Simulation summary

Crystal; Symmetry; Method; Result
CaMg4Ga2; Cmmm; r2SCAN meta-GGA; "distance to the convex hull 12 meV per atom; cohesive energy per atom 2.33 eV/atom; density of states at the Fermi level 0.36 per eV per atom; band-structure Sommerfeld coefficient γ_band 5.88 mJ/(mol K²); ρ 2.89 g/cc"
MgTiRhZn; F-43m; r2SCAN meta-GGA; "distance to the convex hull 87 meV per atom; cohesive energy per atom 3.77 eV/atom; density of states at the Fermi level 0.71 per eV per atom; band-structure Sommerfeld coefficient γ_band 6.68 mJ/(mol K²); ρ 6.60 g/cc"
YbNb2O6; C2/m; r2SCAN meta-GGA; "distance to the convex hull 37 meV per atom; cohesive energy per atom 6.66 eV/atom; density of states at the Fermi level 0.46 per eV per atom; band-structure Sommerfeld coefficient γ_band 9.81 mJ/(mol K²); ρ 6.16 g/cc; formation enthalpy with spin-orbit coupling -3.112 eV/atom"
Cu3Ga2Cr12Se24; I-4m2; r2SCAN meta-GGA; "distance to the convex hull 2 meV per atom; cohesive energy per atom 3.68 eV/atom; density of states at the Fermi level 0.31 per eV per atom; band-structure Sommerfeld coefficient γ_band 29.9 mJ/(mol K²); ρ 5.55 g/cc"
SrAu11Zn; C2/m; r2SCAN meta-GGA; "distance to the convex hull 9 meV per atom; cohesive energy per atom 3.41 eV/atom; density of states at the Fermi level 0.27 per eV per atom; band-structure Sommerfeld coefficient γ_band 8.3 mJ/(mol K²); ρ 15.61 g/cc; formation enthalpy with spin-orbit coupling -0.259 eV/atom"
Ti2AlB2; P4/mbm; r2SCAN meta-GGA; "distance to the convex hull 88 meV per atom; cohesive energy per atom 5.83 eV/atom; density of states at the Fermi level 0.32 per eV per atom; band-structure Sommerfeld coefficient γ_band 3.75 mJ/(mol K²); ρ 4.30 g/cc"
La2GaAlBr2; P3m1; r²SCAN+rVV10; "distance to the convex hull 0.0 meV per atom; cohesive energy per atom 4.46 eV/atom; density of states at the Fermi level 0.38 per eV per atom; band-structure Sommerfeld coefficient γ_band 5.46 mJ/(mol K²); ρ 4.99 g/cc"
Y2Pt4Ga5; Fmmm; r2SCAN meta-GGA; "distance to the convex hull 73 meV per atom; cohesive energy per atom 5.03 eV/atom; density of states at the Fermi level 0.25 per eV per atom; band-structure Sommerfeld coefficient γ_band 6.4 mJ/(mol K²); ρ 10.85 g/cc; formation enthalpy with spin-orbit coupling -0.899 eV/atom"